Calculated properties

| crystal | symmetry | functional | C$_{11}$ [GPa] | C$_{12}$ [GPa] | C$_{13}$ [GPa] | C$_{33}$ [GPa] | C$_{44}$ [GPa] |
|---|---|---|---|---|---|---|---|
| TiAg2Pt | P4/mmm | PET-OMat-S (machine-learned potential) | 161.5 | 162.7 | 97.82 | 151.3 | 21.66 |